DFT results

HSE06 hybrid DFT predicts that SnO2 (P42/nmc) has a conventional cell volume of 68.17 Å³ and a number of formula units Z of 2.
DFT-LDA predicts that BAl3N4 (P-43m) has a conventional cell volume of 72.52 Å³ and a number of atoms in the cell of 8.
r2SCAN+rVV10 predicts that C8H14O4 (P21/c) has a cell volume (52 atoms) of 410.8 Å³.
mBEEF gives C40 VSi2 (P6422) a unit-cell volume of 111.4 Å³ and a number of atoms in the cell of 9.
r2SCAN meta-GGA gives Al2Si2O5F4 (Cm) a unit-cell volume (Z = 2) of 309.4 Å³ and a volume per atom of 11.90 Å³.
r2SCAN+rVV10 predicts that Li3Pb2Cl7 (Cmc2_1) has a volume of the unit cell of 1155 Å³, a number of atoms in the cell of 48 and a volume per atom of 24.07 Å³.
PBE+D3(BJ) predicts that BiSbTe3 (Cm) has a cell volume V (Z = 4) of 634.7 Å³ and a volume per atom of 31.74 Å³.
r2SCAN meta-GGA gives TlBS3 (P2_1/c) a volume of the conventional unit cell (20 atoms) of 441.4 Å³.
r2SCAN+D4 predicts that AlSb2Te2Br5 (P-1) has a volume of the unit cell (20 atoms) of 726.0 Å³.
r2SCAN+rVV10 gives TlAg3HfTe4 (P-43m) a volume of the conventional unit cell of 309.5 Å³ and a number of formula units Z of 1.
r2SCAN meta-GGA predicts that Pb2PtO6 (Pnnm) has a unit cell volume (18 atoms) of 249.7 Å³.
DFT (PBE) predicts that rock-salt YBi has a unit cell volume of 253.3 Å³ and a number of atoms in the cell of 8.
r2SCAN+rVV10 gives IrSiS (P2_1/c) a cell volume V of 187.3 Å³ and a number of formula units Z of 4.
rev-vdW-DF2 gives ZrTeS2 (Pm) a conventional cell volume (Z = 2) of 187.6 Å³.
HSE06 hybrid DFT gives BaRaZrSnO6 (F-43m) a volume of the conventional unit cell of 582.1 Å³ and a number of atoms in the cell of 40.
r2SCAN+rVV10 gives B5PSe2S2 (P3m1) a cell volume of 143.1 Å³ and a number of atoms in the cell of 10.